DFT results

YRh2Si2 [I4/mmm] by r2SCAN → bulk modulus B0 165 GPa
trigonal PtSe2(0001)/L12-ordered CuAu3(111) by r²SCAN+rVV10 → work of interfacial separation 0.91 J/m2, shortest interfacial contact distance 2.61 angstrom, work function difference (film minus the substrate) -0.22 eV